DFT results

Formula & Symmetry & Functional & Result \\
\hline
IrPdAcO6 & P-31c & r2SCAN meta-GGA & energy separation to the next valence band of the same spin 0.38 eV \\
FeCaF5 & C2/c & r2SCAN+U & energy separation to the next valence band of the same spin 0.02 eV \\
Cs3CeSc2S6 & C2/m & r2SCAN+rVV10 & energy separation to the next valence band of the same spin 1.96 eV; absolute energy difference between the majority- and minority-spin VBMs 1.93 eV \\
Y(SeO3)2 & P21/c & r2SCAN meta-GGA & energy separation to the next valence band of the same spin 0.00 eV \\
Rb2FeBr4 & P-1 & r2SCAN+U+rVV10 & energy separation to the next valence band of the same spin 0.00 eV \\
MgFeB14 & Imma & r2SCAN meta-GGA & energy separation to the next valence band of the same spin 0.00 eV \\
CoP2O6 & C2/c & r2SCAN+U & energy separation to the next valence band of the same spin 0.06 eV; absolute energy difference between the majority- and minority-spin VBMs 0.03 eV \\
K3Ho3NpS8 & R-3m & r2SCAN+rVV10 & energy separation to the next valence band of the same spin 0.02 eV \\
FeN & Pmmn & r2SCAN meta-GGA & energy separation to the next valence band of the same spin 0.17 eV \\
Ni3Sb4O6F6 & I-43m & r2SCAN+U & energy separation to the next valence band of the same spin 0.00 eV \\
C2H20CuLi2N6O22P6 & P-1 & r2SCAN+rVV10 & energy separation to the next valence band of the same spin 0.86 eV; absolute energy difference between the majority- and minority-spin VBMs 0.60 eV \\
InMnCaBr5 & C2/c & r2SCAN+U+rVV10 & energy separation to the next valence band of the same spin 0.28 eV \\
Sn2UK3S6 & C2/m & r2SCAN+rVV10 & energy separation to the next valence band of the same spin 0.11 eV \\
RuNiLaRaO6 & I-4 & r2SCAN+U & energy separation to the next valence band of the same spin 0.02 eV \\
FeCd2SbO6 & R3 & r2SCAN+U & energy separation to the next valence band of the same spin 0.05 eV \\
Ti2InBr8 & C2/m & r2SCAN+U+rVV10 & energy separation to the next valence band of the same spin 0.33 eV \\
UMg2Rb3S6 & C2/m & r2SCAN+rVV10 & energy separation to the next valence band of the same spin 0.54 eV; absolute energy difference between the majority- and minority-spin VBMs 0.59 eV \\
FeK2O4 & Pnma & r2SCAN+U & energy separation to the next valence band of the same spin 0.00 eV \\
C12H16Cl2CuN4O8 & P-1 & r2SCAN+rVV10 & energy separation to the next valence band of the same spin 1.03 eV; absolute energy difference between the majority- and minority-spin VBMs 0.73 eV \\
CsKMnCl4 & P21/m & r2SCAN+U+rVV10 & energy separation to the next valence band of the same spin 0.15 eV \\
ThEuSi2O7 & C2 & r2SCAN meta-GGA & energy separation to the next valence band of the same spin 0.00 eV \\
NiB2F8 & C2/c & r2SCAN+U+rVV10 & energy separation to the next valence band of the same spin 0.00 eV; absolute energy difference between the majority- and minority-spin VBMs 0.11 eV \\
Mn2Rb3I2Br5 & I4/mmm & r2SCAN+U+rVV10 & energy separation to the next valence band of the same spin 0.00 eV \\
FeSrOSe & Cmc2_1 & r2SCAN meta-GGA & energy separation to the next valence band of the same spin 0.81 eV \\